Crystal & Symmetry & Method & Sommerfeld coefficient [mJ/(mol K²)] \\
\hline
Pt$_4$Ag$_4$Cd & I4/mmm, #139 & PBEsol with the coupling to phonons & 9.99 \\
Ac$_4$Bi$_3$Po & Pm-3m, #221 & PBEsol with the coupling to phonons & 6.66 \\